Calculated properties

V2Ag3Au5 (space group Amm2, no. 38) by r²SCAN (remark: doubtful: the cell and its end members may not have kept one structure) => mixing energy relative to VAu4 and VAg4 in the I4/mmm structure -71.27 meV atom⁻¹